Calculated properties

MACE-MPA-0 (machine-learned potential) run on monoclinic AlCdLiTe₃ [Cm] finished: energy of formation = -0.65 eV per atom
r2SCAN run on orthorhombic Zn₃CuRu [Cmcm] finished: energy of formation = -0.06 eV per atom
RPBE run on hexagonal Mn₅Si₃ finished: energy of formation = -0.35 eV per atom [observed: formation enthalpy -48 kcal/mol, or -0.26 eV/atom (D88, 298 K)]
r2SCAN+U+rVV10 run on triclinic Fe₂CdTlBr₈ [P1] finished: energy of formation = -0.78 eV per atom
PET-OMat-S (machine-learned potential) run on tetragonal CoHf₂N₂ [I4/mmm] finished: energy of formation = -1.45 eV per atom
r2SCAN+rVV10 run on Al2Se3 [Cmc21], no spin finished: energy of formation = -0.98 eV per atom [observed: Al2Se3 (phase not stated): formation enthalpy -540 kJ/mol, or -1.12 eV/atom (298 K)]
r2SCAN+SOC run on monoclinic Mo₄V [C2/m] finished: energy of formation = -0.08 eV per atom
PBEsol run on FeCoPt2Ni4 [C222] finished: energy of formation = -0.10 eV per atom